r2SCAN meta-GGA run on K2In2RuO6 in C2/m finished: energy above hull = 32 meV/atom, cohesive energy = 4.34 eV/atom, density = 5.07 g/cm³
r2SCAN meta-GGA run on bismuth scandium oxide in C2/c finished: rms displacement at 298 K (Bi, a) = 0.086 Å, rms displacement at 298 K (Bi, b) = 0.078 Å, rms displacement at 298 K (Bi, c) = 0.083 Å, rms displacement at 298 K (Sc, a) = 0.071 Å, rms displacement at 298 K (Sc, b) = 0.072 Å, rms displacement at 298 K (Sc, c) = 0.068 Å
r²SCAN+rVV10 shifted to the HSE06 gap run on C12H12N2O2 in C2/c finished: refractive index at long wavelengths = 1.88, electronic permittivity = 3.55, refractive index at 589 nm = 1.97, birefringence at long wavelengths = 0.346, birefringence at 589 nm = 0.401, Abbe number = 13
HSE06 + spin-orbit coupling run on ReNCl4 in I4, electrons finished: Seebeck coefficient at 300 K (doping 1e+18 per cm³) = -599 μV/K, Seebeck coefficient at 300 K (doping 1e+19 per cm³) = -401 μV/K, Seebeck coefficient at 300 K (doping 1e+20 per cm³) = -210 μV/K, Seebeck coefficient at 300 K (doping 1e+21 per cm³) = -69 μV/K
r²SCAN+rVV10 run on Pm-3m VIr3(100) on Fm-3m TiN(100) finished: work of separation = 3.02 J/m², shortest distance across = 2.08 Å, contact potential = 2.45 eV
r2SCAN meta-GGA run on SrPt2Ge in Pnma finished: field gradient Vzz (Sr) = 3.78 ×10²¹ V/m², field gradient's asymmetry (Sr) = 0.84, quadrupole coupling size (Sr) = 27.8 MHz, highest NQR line (Sr) = 4.37 MHz, field gradient Vzz (Ge) = 6.55 ×10²¹ V/m²
r2SCAN meta-GGA run on Hf2PdH2 in I4/mmm finished: reflectance (450 nm) = 30 %, reflectance (550 nm) = 39 %, reflectance (633 nm) = 48 %, reflectance (650 nm) = 50 %
r²SCAN+D3(BJ)-ATM run on elpasolite caesium silver bismuth chloride, (001)-plane biaxial strain: -2.4% finished: lowest optical phonon at the zone centre (negative if imaginary) = -37.38 cm⁻¹, mean electronic relative permittivity = 3.924, long-wavelength refractive index (mean over directions) = 1.981, birefringence (extraordinary less ordinary index) = -0.054
DFT (PBEsol) run on Sm16AsS15 in P4/mmm finished: energy to lift an f electron into the empty bands, in the Hubbard-I limit = 6.2 eV
r²SCAN with the coupling to phonons run on Y2Zr2N3 in C2/m finished: Sommerfeld coefficient γ in r2SCAN, with any correction for spin-orbit coupling = 7.37 mJ/(mol K²)
r2SCAN meta-GGA run on Ti2Se in Pnma finished: mean phonon frequency (Ti) = 221 cm-1, mean phonon frequency (Se) = 190 cm-1
r²SCAN+rVV10 run on P21/c SrNb2O6(010) on P4/nmm CaHBr(001) finished: work of separation = 0.372 J/m², shortest distance across = 2.85 Å, interface dipole = -0.321 eV